| compound | space group | method | result |
|---|---|---|---|
| Pd8Sn3 | C2/m | r2SCAN+rVV10 | volume of the conventional unit cell (22 atoms) 352.5 Å³; volume per atom 16.02 Å³ |
| PdNiTe4 | P2/m | DFT (LDA) | unit-cell volume 134.5 Å³; number of atoms in the cell 6; volume per atom 22.41 Å³ |
| La2IrCu3 | Fmmm | DFT-r2SCAN | cell volume V 1001 Å³; number of atoms in the cell 48 |
| BaSrHf2O6 | Pmm2 | DFT-r2SCAN | conventional cell volume 142.7 Å³; number of formula units Z 1 |
| Li3CaMgGe4 | Amm2 | DFT-r2SCAN | volume of the conventional unit cell (18 atoms) 352.8 Å³ |
| Ta2VW6As | P4/nmm | DFT-r2SCAN | volume of the unit cell (20 atoms) 321.6 Å³; volume per atom 16.08 Å³ |
| LuZrGe | P4/nmm | r2SCAN+D3(BJ)-ATM | unit cell volume 131.3 Å³; number of formula units Z 2 |
| AgIn2AsSe2 | I-4m2 | r2SCAN+rVV10 | cell volume 333.7 Å³; number of atoms in the cell 12 |
| Si5Ge2Sn3 | Cm | MACE-MPA-0 (machine-learned potential) | volume of the conventional unit cell (20 atoms) 495.9 Å³; volume per atom 24.80 Å³ |
| X2-Lu2SiO5 | C2/c | DFT-r2SCAN | unit cell volume 825.0 Å³; number of atoms in the cell 64 |
| Zr2TiSnN4Cl4 | Fmm2 | PBE+D3(BJ) | unit cell volume 911.1 Å³; number of atoms in the cell 48 |
| sulvanite-type Cu3NbS4 | - | DFT-PBEsol | volume of the unit cell (Z = 1) 159.8 Å³ |